Calculated properties

LaIr2GaSi [I4mm, no. 107] / r2SCAN meta-GGA / E above hull: 8 meV atom⁻¹ / cohesion energy: 6.14 eV per atom / N(EF): 0.45 per eV per atom / bare Sommerfeld coefficient: 5.30 mJ/(mol K²) / density ρ: 11.3 g cm⁻³ / ΔEf with SOC: -0.990 eV per atom
La2Cu4ZnSi3 [P-4m2] / r2SCAN meta-GGA / E above hull: 16 meV atom⁻¹ / cohesion energy: 4.42 eV per atom / N(EF): 0.39 per eV per atom / bare Sommerfeld coefficient: 9.2 mJ/(mol K²) / density ρ: 6.56 g cm⁻³
Sc2PdPtGa4 [Amm2, no. 38] / r2SCAN meta-GGA / E above hull: 1 meV atom⁻¹ / cohesion energy: 4.52 eV per atom / N(EF): 0.37 per eV per atom / bare Sommerfeld coefficient: 7.04 mJ/(mol K²) / density ρ: 8.28 g cm⁻³ / ΔEf with SOC: -0.868 eV per atom
Fe2Co3Ni [Cmmm, no. 65] / r2SCAN meta-GGA / E above hull: 55 meV atom⁻¹ / cohesion energy: 4.79 eV per atom / N(EF): 0.60 per eV per atom / bare Sommerfeld coefficient: 8.52 mJ/(mol K²) / density ρ: 8.60 g cm⁻³
W2Rh9Zn [P4/mmm] / r2SCAN meta-GGA / E above hull: 5 meV atom⁻¹ / cohesion energy: 5.79 eV per atom / N(EF): 0.67 per eV per atom / bare Sommerfeld coefficient: 19.0 mJ/(mol K²) / density ρ: 13.46 g cm⁻³ / ΔEf with SOC: -0.256 eV per atom
Mg2Al [Cmcm, no. 63] / r2SCAN meta-GGA / E above hull: 47 meV atom⁻¹ / cohesion energy: 2.31 eV per atom / N(EF): 0.41 per eV per atom / bare Sommerfeld coefficient: 2.91 mJ/(mol K²) / density ρ: 2.09 g cm⁻³
Y2Ni4InSn3 [P-4m2, no. 115] / r2SCAN meta-GGA / E above hull: 35 meV atom⁻¹ / cohesion energy: 4.39 eV per atom / N(EF): 0.60 per eV per atom / bare Sommerfeld coefficient: 14.1 mJ/(mol K²) / density ρ: 7.69 g cm⁻³ / ΔEf with SOC: -0.487 eV per atom
Sc3Pd2Zn4 [C2/m] / r2SCAN meta-GGA / E above hull: 85 meV atom⁻¹ / cohesion energy: 3.45 eV per atom / N(EF): 0.62 per eV per atom / bare Sommerfeld coefficient: 13.05 mJ/(mol K²) / density ρ: 6.60 g cm⁻³
VCrAs4 [Cm] / r2SCAN meta-GGA / E above hull: 105 meV atom⁻¹ / cohesion energy: 3.52 eV per atom / N(EF): 0.23 per eV per atom / bare Sommerfeld coefficient: 3.30 mJ/(mol K²) / density ρ: 6.90 g cm⁻³
Ba8SrAg2 [C2/m, no. 12] / r2SCAN meta-GGA / E above hull: 67 meV atom⁻¹ / cohesion energy: 2.21 eV per atom / N(EF): 1.01 per eV per atom / bare Sommerfeld coefficient: 26.2 mJ/(mol K²) / density ρ: 3.77 g cm⁻³
Cu2Sn [P4/nmm] / r2SCAN meta-GGA / E above hull: 39 meV atom⁻¹ / cohesion energy: 3.64 eV per atom / N(EF): 0.32 per eV per atom / bare Sommerfeld coefficient: 2.25 mJ/(mol K²) / density ρ: 8.67 g cm⁻³ / ΔEf with SOC: 0.041 eV per atom
VPd5 [Amm2, no. 38] / r2SCAN meta-GGA / E above hull: 42 meV atom⁻¹ / cohesion energy: 4.38 eV per atom / N(EF): 0.89 per eV per atom / bare Sommerfeld coefficient: 12.54 mJ/(mol K²) / density ρ: 10.97 g cm⁻³
Hf3MnRu2 [P4/mmm, no. 123] / r2SCAN meta-GGA / E above hull: 49 meV atom⁻¹ / cohesion energy: 6.39 eV per atom / N(EF): 0.36 per eV per atom / bare Sommerfeld coefficient: 5.04 mJ/(mol K²) / density ρ: 13 g cm⁻³ / ΔEf with SOC: -0.585 eV per atom
Na2MnScSe4 [P2/m] / r2SCAN meta-GGA / E above hull: 17 meV atom⁻¹ / cohesion energy: 3.85 eV per atom / N(EF): 0.19 per eV per atom / bare Sommerfeld coefficient: 3.68 mJ/(mol K²) / density ρ: 4.31 g cm⁻³
Rh5Al [Cmmm, no. 65] / r2SCAN meta-GGA / E above hull: 67 meV atom⁻¹ / cohesion energy: 5.45 eV per atom / N(EF): 1.08 per eV per atom / bare Sommerfeld coefficient: 15.24 mJ/(mol K²) / density ρ: 10.94 g cm⁻³
Ta3VCr8 [P3m1, no. 156] / r2SCAN meta-GGA / E above hull: 149 meV atom⁻¹ / cohesion energy: 4.58 eV per atom / N(EF): 0.83 per eV per atom / bare Sommerfeld coefficient: 23.5 mJ/(mol K²) / density ρ: 10.46 g cm⁻³ / ΔEf with SOC: 0.118 eV per atom